Calculated properties

At the r2SCAN+rVV10 level, RbKGeS<sub>3</sub> [C2/m, #12] shows a m*<sub>h</sub>,b of 1.9 m_e, a hole effective mass at 11 degrees from the direction perpendicular to the ab plane of 3.3 m_e and a m<sub>h</sub>* (11° from a) of 10 m_e.